First-principles data

compound; space group; theory; conventional cell volume [Å³]; number of atoms in the cell
TaPd; P4/mmm; r²SCAN+SOC; 32.09; 2